DFT results

YZr5N8 in I-4, #82 by r²SCAN -> volume of the conventional unit cell (28 atoms) 319.2 Å³
AcSb in Fm-3m, #225 by r²SCAN+rVV10 -> cell volume V (8 atoms) 310.6 Å³
PdCu2Al6 in P-62m, #189 by r²SCAN -> unit cell volume 131.6 Å³, number of atoms in the cell 9
Sc6IrRh3Sn2 in I4mm, #107 by SevenNet-0 (machine-learned potential) -> unit cell volume 454.9 Å³, number of atoms in the cell 24, volume per atom 18.96 Å³
MoGa2B in P-3m1 by r²SCAN -> volume of the unit cell (8 atoms) 113.1 Å³, volume per atom 14.14 Å³
TiAu4 in I4/m, #87 by HISS -> unit-cell volume (Z = 2) 167.9 Å³, volume per atom 16.79 Å³
HgZnSe2 in P3m1 by Stillinger-Weber (force field) -> unit cell volume 101.1 Å³, number of formula units Z 1
hexagonal perovskite Ba5Nb4O15 by GGA-PBE -> conventional cell volume (Z = 1) 352.6 Å³
Sc8Ni6InSn in P2/m, #10 by GGA-PBEsol -> volume of the conventional unit cell 269.3 Å³, number of atoms in the cell 16
Mn3Fe2Co2 in R-3m by MEAM (force field) -> unit cell volume (hexagonal axes, 21 atoms) 247.1 Å³, volume per atom 11.77 Å³
Zr3WIn2C2 in P3m1, #156 by TM -> volume of the conventional unit cell 135.7 Å³, number of atoms in the cell 8
PtPdIn in C2/m by HSE -> unit-cell volume 199.0 Å³, number of formula units Z 4
TiAg3 in P63/mmc, #194 by EAM (force field) -> unit-cell volume (Z = 2) 139.0 Å³, volume per atom 17.37 Å³
Sb2O5 in C2/c by HSE -> conventional cell volume (28 atoms) 322.0 Å³, volume per atom 11.50 Å³
C11H20N2O3 in P1 by r²SCAN+rVV10 -> volume of the conventional unit cell 290.5 Å³, number of formula units Z 1
YAgPb in P63/mmc, #194 by r²SCAN -> conventional cell volume 148.6 Å³, number of atoms in the cell 6